At the HSE06 level, S on O's site in amorphous In2O3 (remark: this method failed its lab check; a learned potential made the glass) shows a standard deviation of the (+1/0) trap level above E<sub>V</sub> among sites of 0.10 eV and a standard deviation of the (+2/0) trap level above E<sub>V</sub> among sites of 0.18 eV.
At the r²SCAN+rVV10 level, CsLiZnTe<sub>2</sub> (I-4m2, tetragonal) shows an E<sub>f</sub> of -1.0 eV per atom.
At the r²SCAN+rVV10 level, monoclinic BiScO<sub>3</sub> shows a density ρ of 7.40 g/cm³, an energy relative to competing phases of 19 meV/atom and an E<sub>coh</sub> of 5.67 eV per atom.
According to r2SCAN, CaY<sub>2</sub>Pd<sub>9</sub> (P4/mmm, tetragonal) has a principal EFG component V<sub>zz</sub> at the Ca site of 0.03 ×10²¹ V/m², a principal EFG component V<sub>zz</sub> at the Y site of -0.11 ×10²¹ V/m² and a quadrupole asymmetry parameter for yttrium of 0.00.
According to r²SCAN+U+rVV10, NiF<sub>3</sub> (C2/m, monoclinic) has a K<sub>0</sub> of 38 GPa.
At the PBEsol level, Na3LiBe2F8 (C2/c) shows an E<sub>f</sub> of -3.0 eV per atom.
According to r2SCAN, Zr<sub>2</sub>MnPd (P4/mmm, tetragonal) has an unscreened Drude plasma energy of 4.56 eV, a smallest principal Drude plasma energy ħω_p of 3.95 eV, an energy of the lowest-lying plasmon of 13.50 eV, a plasmonic figure of merit −ε′/ε″ at 633 nm of 0.25, an α<sub>s</sub> (opaque sample) of 41 % and a luminous transmittance of a 10 nm thick film of 26 %.
At the r²SCAN+rVV10 level, Ag<sub>2</sub>CdI<sub>2</sub>Br<sub>2</sub> (Pmn2<sub>1</sub>, orthorhombic) shows an E<sub>f</sub> of -0.5 eV per atom.
At the PBEsol level, In2GaP2Sb (I-4m2) shows a K<sub>0</sub> of 60 GPa.
According to r²SCAN+rVV10, a Fm-3m CoSi<sub>2</sub>(111)/Pm-3m ScAl<sub>3</sub>(111) junction has a work of interfacial separation of 2.69 J/m2, a minimum distance across the interface d<sub>min</sub> of 2.47 Å and a contact potential difference Φ(CoSi<sub>2</sub>) − Φ(ScAl<sub>3</sub>) of 0.829 eV.
At the r2SCAN level, LiBaBO3 (P21/c) (at 300 K) shows a median free path of the heat carriers of 17 nm, a median velocity of the phonons responsible for heat conduction of 2.5 km/s and a median phonon lifetime (heat-carrying modes) of 6.1 ps.
According to r²SCAN+rVV10, amorphous Sn<sub>0.59</sub>Zn<sub>0.41</sub>O<sub>1.59</sub> (remark: a learned potential made the glass) has a harmonic specific heat at 100 K of 0.177 kJ/(kg K), a harmonic specific heat at 150 K of 0.260 kJ/(kg K), a harmonic specific heat at 200 K of 0.325 kJ/(kg K), a harmonic specific heat at 250 K of 0.372 kJ/(kg K), a harmonic specific heat at 300 K of 0.407 kJ/(kg K) and a harmonic specific heat at 400 K of 0.451 kJ/(kg K).
At the HSE06 level, the (Te<sub>P</sub>–Te<sub>P</sub>) defect complex in GaP shows a binding energy of the complex for Fermi energy at the valence band edge (isolated defects minus complex) of -0.35 eV and a binding energy of the complex for Fermi energy at mid-gap (isolated defects minus complex) of -0.35 eV.
At the r2SCAN level, La4YMg2 (R-3m) shows a mean Bader atomic volume of lanthanum of 34.8 Å3, a mean Bader atomic volume of yttrium of 28.2 Å3 and a mean Bader atomic volume of magnesium of 33.5 Å3.
According to HSE06, schiavinatoite (NbBO<sub>4</sub>) has a net magnetization of 0.0 Bohr magnetons per atom.
At the HSE06 with spin–orbit coupling level, conduction electrons in BaSn<sub>2</sub>O<sub>2</sub>(OH)<sub>2</sub> (P2<sub>1</sub>/m, monoclinic) shows a Seebeck coefficient S at T = 900 K and doping concentration 1e+18 cm⁻³ of -679 μV K⁻¹, a Seebeck coefficient S at T = 900 K and doping concentration 1e+19 cm⁻³ of -481 μV K⁻¹, a Seebeck coefficient S at T = 900 K and doping concentration 1e+20 cm⁻³ of -287 μV K⁻¹ and a Seebeck coefficient S at T = 900 K and doping concentration 1e+21 cm⁻³ of -122 μV K⁻¹.
According to r²SCAN+rVV10, amorphous Ti<sub>0.56</sub>Ta<sub>0.44</sub>O<sub>2.22</sub> (remark: a learned potential made the glass) has an average Born effective charge of O of -2.61 e, an average Born effective charge of Ta of 6.54 e and an average Born effective charge of Ti of 5.18 e.
At the r²SCAN+rVV10 level, GeSb<sub>4</sub>S<sub>4</sub> (P-3m1, trigonal) shows a net magnetization of 0.0 Bohr magnetons per atom.
According to r²SCAN+rVV10, TlCrSnTe4 (Pm) has a maximum spin moment within an atomic sphere of 3.12 μB.
At the LDA level, BaSrHgPb (F-43m, cubic) shows a calculated bandgap energy of 0.0 eV.
According to r2SCAN, RbCd2F6 (P-31m) has a Fermi-level density of states of 0.50 per eV per atom.
According to r²SCAN+rVV10, ScUCl6 (C2/m) has a formation energy relative to the convex hull of 89 meV/atom, an E<sub>coh</sub> of 4.61 eV per atom, a density ρ of 3.73 g/cm³ and a formation energy with SOC of -2.324 eV per atom.
According to r²SCAN+rVV10, an I4/mcm W<sub>5</sub>Si<sub>3</sub>(100)/I4/mmm WSi<sub>2</sub>(001) junction has a work of interfacial separation of 2.94 J/m2, a minimum distance across the interface d<sub>min</sub> of 2.29 Å and a contact potential difference Φ(W<sub>5</sub>Si<sub>3</sub>) − Φ(WSi<sub>2</sub>) of -0.0865 eV.
According to r2SCAN, Ba<sub>2</sub>Pt<sub>3</sub>AgGa<sub>4</sub> (P-4m2, tetragonal) has a color coordinate L* of 82, a CIELAB a* (+ red, − green) of -5, a CIELAB b* (+ yellow, − blue) of 8 and a CIELAB chroma of 10.
At the r2SCAN level, Ba<sub>3</sub>SrMg<sub>8</sub> (P3m1, trigonal) shows a free-carrier plasma frequency of 2.82 eV, a root-mean-square Fermi velocity of 3.76 ×10⁵ m/s, a bulk resistivity × electron mean free path of 25.1 ×10⁻¹⁶ Ω m², a minimum plasma energy ħω_p of 1.68 eV, a maximum plasma energy ħω_p of 3.24 eV and a product of resistivity and electron mean free path along the most favourable axis of 19.3 ×10⁻¹⁶ Ω m².
According to PBEsol, V<sub>N</sub><sup>0</sup> (site 1 of 2) in Al<sub>4</sub>N<sub>3</sub>P (Cmc2<sub>1</sub>, orthorhombic) (48-site supercell, all Δμ = 0 relative to the elemental phases) has an energy of formation of 4.0 eV.
According to r2SCAN, the (331) surface of CsInF3 (Fm-3m) has a surface energy per unit area of 0.2 J/m2.
According to HSE06, Sr<sub>2</sub>LaPtO<sub>6</sub> (P2<sub>1</sub>/c, monoclinic) has a highest Pt on-site moment magnitude within atom-centered spheres of 0.41 μB and a highest O on-site moment magnitude within atom-centered spheres of 0.11 μB.
According to r²SCAN+rVV10, KPbPSe<sub>4</sub> (P2<sub>1</sub>/m, monoclinic) has a principal EFG component V<sub>zz</sub> at the K site of 0.92 ×10²¹ V/m², a quadrupole asymmetry parameter for potassium of 0.92, a modulus of the potassium nuclear quadrupole coupling e²Qq/h of 1.34 MHz, a highest nuclear quadrupole resonance frequency of potassium of 0.760 MHz, a principal EFG component V<sub>zz</sub> at the Pb site of 15.8 ×10²¹ V/m² and a quadrupole asymmetry parameter for lead of 0.43.
According to r²SCAN with spin–orbit coupling, SrCaMgCl<sub>6</sub> (P-31c, trigonal) has a VB spin splitting of 0.00 meV, a linear spin-splitting coefficient for holes of 0.00 eV Å, a spin-orbit-induced spin splitting in the conduction band of 0.00 meV and a coefficient α of the linear-in-k spin splitting in the conduction band of 0.00 eV Å.
According to r2SCAN, Sr<sub>2</sub>MgGe<sub>2</sub>O<sub>7</sub> melilite has a highest polar LO phonon frequency of 869 cm⁻¹.
At the r2SCAN level, Mg<sub>2</sub>RhPd (Fm-3m, cubic) shows a cell volume per atom of 15 Å³ per atom.